DFT results

Calculations on Cd3HgS4 (P-43m, no. 215) with PET-OMAD-S (machine-learned potential) yield a unit cell volume of 199.0 Å³ and a number of formula units Z of 1. With MACE-MPA-0 (machine-learned potential), we obtain for W2GeSiO8 (P3m1) a unit-cell volume of 277.0 Å³ and a number of atoms in the cell of 12. Calculations on HfSe6SnZr (R3, no. 146) with r2SCAN+rVV10 yield a cell volume V (hexagonal axes) of 703.2 Å³ and a number of atoms in the cell of 27. Calculations on FeMnNi (P3m1, no. 156) with MEAM (force field) yield a unit cell volume of 35.24 Å³ and a number of formula units Z of 1. Calculations on In4N3P (I-42m, no. 121) with DFT (r2SCAN) yield a volume of the conventional unit cell of 284.5 Å³ and a number of formula units Z of 2. Calculations on AlAsGa2Sb2 (Imm2, no. 44) with PET-OMat-S (machine-learned potential) yield a volume of the unit cell of 333.3 Å³, a number of atoms in the cell of 12 and a volume per atom of 27.77 Å³. Calculations on HfTiO4 (P4/nbm) with DFT (PBEsol) yield a unit cell volume (12 atoms) of 122.7 Å³ and a volume per atom of 10.22 Å³. Calculations on AsBi2ClLu2 (P3m1, no. 156) with PBE+D3(BJ) yield a cell volume (12 atoms) of 329.8 Å³ and a volume per atom of 27.48 Å³. Calculations on Cr6FeNi5 (Immm, no. 71) with PET-OMat-S (machine-learned potential) yield a unit cell volume (24 atoms) of 285.3 Å³. Calculations on Na4Al3Si9O24Cl (P1) with DFT (r2SCAN) yield a volume of the conventional unit cell of 544.5 Å³ and a number of formula units Z of 1. With DFT (r2SCAN), we obtain for C4HfMoTa2 (R3m, no. 160) a conventional cell volume (hexagonal axes) of 269.4 Å³ and a number of formula units Z of 3. Calculations on PdAuSn8 (C222) with DFT (PBEsol) yield a conventional cell volume (20 atoms) of 484.2 Å³.